Computed values

We ran r2SCAN meta-GGA on VZrTbO6 in C2 and found that its formation enthalpy is -3.40 eV/atom.
We ran r2SCAN+U on Cr4CoMgO8 in F-43m and found that its rms vibrational amplitude of magnesium along a single axis at T = 0 K is 0.048 angstrom, its rms vibrational amplitude of cobalt along a single axis at T = 0 K is 0.039 angstrom, its rms vibrational amplitude of chromium along a single axis at T = 0 K is 0.035 angstrom and its rms vibrational amplitude of oxygen along a single axis at T = 0 K is 0.050 angstrom.